Computed values

Task: estimate the rev-vdW-DF2 result for the Mn-Co compound MnCo$_3$ (space group Pm$\bar{3}$m, cubic).
Answer: unit-cell volume 41.33 Å³ and number of formula units Z 1

Q: What does SCAN give for Hf2NbAl (space group P4/mmm)?
A: The unit-cell volume is 75.73 Å³ and the number of formula units Z is 1.